Q: What does r2SCAN+rVV10 give for In2HfGeTe6 in #143?
A: The volume is 32.4 Å³ per atom.

Task: estimate the r2SCAN meta-GGA result for NaCrP2S6 in #14.
Answer: elastic constant (C11) 13.8 GPa, elastic constant (C12) 3.2 GPa, elastic constant (C13) 11.7 GPa, elastic constant (C22) 82.3 GPa, elastic constant (C23) 18.3 GPa and elastic constant (C33) 45.5 GPa

Q: What does r2SCAN with HSE06 band edges give for Hf on the Ba site in BaHf2O5 in #12 (on the 4i (0.15, 0, 0.5) site) (remark: further charges may be stable)?
A: The unpaired electrons (charge +2) is 0.00 and the unpaired electrons (charge +1) is 1.

Q: What does r2SCAN+rVV10 give for CdZn2S3 in Cc?
A: The net magnetic moment is 0.00 μB per atom.